1. Tl2Pb3USe6 (space group C2/m): r2SCAN+rVV10 nearest neighbours (U–Se) 2.83 Å, nearest neighbours (Pb–Se) 2.93 Å, nearest neighbours (Tl–Se) 3.17 Å
2. Rb3Pb2PuS6 (space group C2/m): r2SCAN+rVV10 nearest neighbours (Pu–S) 2.65 Å, nearest neighbours (Pb–S) 2.95 Å, nearest neighbours (Rb–S) 3.25 Å
3. RbNaPu2I8 (space group P2/m): r2SCAN+U nearest neighbours (Pu–I) 3.05 Å, nearest neighbours (Na–I) 3.19 Å, nearest neighbours (Rb–I) 3.51 Å
4. monoclinic ZnInGaTe2Se2 (space group C2, monoclinic): r2SCAN+rVV10 nearest neighbours (Ga–Se) 2.43 Å, nearest neighbours (Zn–Se) 2.47 Å, nearest neighbours (Ga–Te) 2.61 Å, nearest neighbours (In–Se) 2.62 Å